Simulation summary

Ca4LaO(BO3)3 (Cm), site: Ca1
functional: r2SCAN+U ΔSCF, scaled to measurement
position of the lowest-energy 4f-5d absorption band of Eu(II): 2.26 eV
photon energy of the Eu²⁺ 5d–4f luminescence: 1.22 eV